| crystal | space group | theory | mean interband ε2 from 800 to 2500 nm |
|---|---|---|---|
| SnTa2Ti | P4/mmm | r²SCAN | 40 |